Computed values

With r2SCAN+D3(BJ)-ATM, we obtain for ordered CaZn0.5Cd1.5GaAl (#5) (remark: doubtful: it includes the strain energy of another functional's geometry) a formation energy from the elements of -0.31 eV/atom.
With HSE06+D3, we obtain for Ga3SiCN3 (#156) (ISPIN = 1) a formation energy from the elements of -0.57 eV/atom.
Calculations on NbMgLaBaO6 (#216) with r²SCAN yield a formation energy from the elements of -3.25 eV/atom.
With r2SCAN+D4, we obtain for euclase (BeAlSiO5H) a formation energy from the elements of -2.83 eV/atom. Measurements on it find a formation enthalpy of -2533 kJ/mol (euclase, 298 K).
Calculations on Cs2TlLaF6 (P21/c) with r²SCAN yield a formation energy from the elements of -3.30 eV/atom.
With r²SCAN, we obtain for Sc3MgO (#221) a formation energy from the elements of -1.35 eV/atom.
Calculations on Ag15Nb2V3S20 (P-42m) with r2SCAN+rVV10 yield a formation energy from the elements of -0.45 eV/atom.
With r²SCAN, we obtain for NpCs2B2O7 (#15) a formation energy from the elements of -2.71 eV/atom.
Calculations on lanthanum copper oxytelluride (#129) with vdW-DF-cx yield a formation energy from the elements of -1.95 eV/atom.
Calculations on PbSnCdMgS4 (#82) with HSE yield a formation energy from the elements of -0.62 eV/atom.
Calculations on zinc germanium nitride (#26) with r²SCAN yield a formation energy from the elements of -0.31 eV/atom.
Calculations on ordered Na0.25Li0.5K0.25I (#121) with r2SCAN+SOC yield a formation energy from the elements of -1.52 eV/atom.
With r²SCAN, we obtain for NiRu5 (#155) a formation energy from the elements of 0.07 eV/atom.
With r²SCAN, we obtain for MnHfSi2 (#71) a formation energy from the elements of -0.61 eV/atom.
Calculations on TiAuCu3S4 (#215) with HSE yield a formation energy from the elements of -0.64 eV/atom.
With PET-MAD-S 1.6 (machine-learned potential), we obtain for BiMoTi4 (#12) a formation energy from the elements of -0.12 eV/atom.
With r²SCAN, we obtain for Mg15Sc4Y (#123) a formation energy from the elements of -0.04 eV/atom.
With DFT-LDA, we obtain for AuCuSr2O4 (#12) a formation energy from the elements of -2.00 eV/atom.
With r²SCAN, we obtain for yttrium orthovanadate (#141) a formation energy from the elements of -3.30 eV/atom.
With r2SCAN+rVV10, we obtain for SbAs3Te6 (#8) a formation energy from the elements of -0.03 eV/atom.
Calculations on SnO2 (Fd-3m) with MACE-MPA-0 (machine-learned potential) yield a formation energy from the elements of -1.63 eV/atom. When SnO2 (tetragonal, P42/mnm) is measured, the formation enthalpy is -581 kJ/mol (293 K).
Calculations on Sr6YAlB6O18 (#148) with r²SCAN yield a formation energy from the elements of -3.15 eV/atom.
With r²SCAN, we obtain for Pu2LiRb3O9 (#164) a formation energy from the elements of -2.28 eV/atom.
With r²SCAN, we obtain for ScYS (#59) a formation energy from the elements of -1.40 eV/atom.